Crystal; Symmetry; Method; Result
alabandite (MnS); -; r2SCAN meta-GGA; unit cell volume (Z = 4) 138.0 Å³
Nb4AlC2; P6_3/mmc; DFT (PBEsol); unit cell volume (Z = 2) 197.5 Å³
In2GaAlSe6; R3; SevenNet-l3i5 (machine-learned potential); "unit cell volume (hexagonal axes) 726.5 Å³; number of formula units Z 3"
NaBe4As3; R-3m; optB86b-vdW; "unit cell volume (hexagonal axes) 386.2 Å³; number of atoms in the cell 24"
Mg6Rh2Pt; P-3m1; r2SCAN meta-GGA; "unit cell volume 149.8 Å³; number of formula units Z 1"
Cr6Cu2CN; Fm-3m; DFT (PBE); unit cell volume (40 atoms) 439.3 Å³
B20 RuGe; P213; SOGGA; "unit cell volume (Z = 4) 111.3 Å³; volume per atom 13.91 Å³"
InGaNAs; Pmm2; DFT (PBE); unit cell volume (Z = 1) 78.68 Å³
half-Heusler NbFeSb; -; r2SCAN meta-GGA; unit cell volume (Z = 4) 208.0 Å³
NaAgGeO3; Pmm2; MACE-MPA-0 (machine-learned potential); "unit cell volume (Z = 2) 179.2 Å³; volume per atom 14.93 Å³"
FeRh2Pd; R-3m; r2SCAN meta-GGA; unit cell volume (hexagonal axes, Z = 3) 166.3 Å³
Ti2GaGe3; Pmma; r2SCAN meta-GGA; "unit cell volume 190.7 Å³; number of formula units Z 2"
NbO(AsO4); P4/n; r2SCAN meta-GGA; "unit cell volume (Z = 2) 176.3 Å³; volume per atom 12.59 Å³"
CoIrAl; F-43m; r2SCAN meta-GGA; unit cell volume (12 atoms) 191.4 Å³
V2RhGa; I4/mmm; DFT (PBEsol); "unit cell volume 211.0 Å³; number of formula units Z 4"
cubic In2Ge2O7; -; r2SCAN meta-GGA; "unit cell volume 928.2 Å³; number of atoms in the cell 88; volume per atom 10.55 Å³"
MgVSbO6; Cm; LDA+U; unit cell volume (18 atoms) 206.1 Å³
YLF (LiYF4); -; HSE06 hybrid DFT; "unit cell volume 287.8 Å³; number of atoms in the cell 24"
Mg3Pt2Au; P4/mmm; r²SCAN+SOC; "unit cell volume 96.20 Å³; number of formula units Z 1"
Lu2Fe4GeSiC2; Amm2; r2SCAN meta-GGA; "unit cell volume 267.2 Å³; number of formula units Z 2"
Pb2Se3S; Fmm2; PET-MAD-S 1.6 (machine-learned potential); "unit cell volume 637.6 Å³; number of formula units Z 4"
Pt3Ag; C2/m; vdW-DF2; "unit cell volume (Z = 2) 142.5 Å³; volume per atom 17.82 Å³"
Al3CrO6; R3; r²SCAN+U; unit cell volume (hexagonal axes, Z = 3) 264.6 Å³
WC-type ZrSe; -; r²SCAN+rVV10; unit cell volume (2 atoms) 39.86 Å³
Sr2Ca3Bi2O2; P-4m2; DFT (PBEsol); unit cell volume (9 atoms) 229.2 Å³
greenockite (CdS); -; PET-OMAD-S (machine-learned potential); "unit cell volume 99.01 Å³; number of atoms in the cell 4; volume per atom 24.75 Å³"
CsNaAsH; P3m1; r2SCAN meta-GGA; unit cell volume (4 atoms) 116.9 Å³
Ir2VGa; Fm-3m; r2SCAN meta-GGA; "unit cell volume (Z = 4) 224.2 Å³; volume per atom 14.01 Å³"
K2S; P4_2/mnm; DFT (PBEsol); "unit cell volume 238.6 Å³; number of formula units Z 2"
Ga(SO4)F; C2/c; r²SCAN+rVV10; unit cell volume (Z = 4) 307.7 Å³
B2NAs; P-4m2; GFN1-xTB (tight binding); unit cell volume (Z = 1) 38.25 Å³
thortveitite-type Mn2P2O7; C2/m; PET-OMat-S (machine-learned potential); "unit cell volume 262.2 Å³; number of atoms in the cell 22; volume per atom 11.92 Å³"